Q: What does SevenNet-0 (machine-learned potential) give for ordered Ge<sub>0.5</sub>Si<sub>0.5</sub>O<sub>2</sub> (space group Cmmm, #65)?
A: The volume of the conventional unit cell (12 atoms) is 106.4 Å³.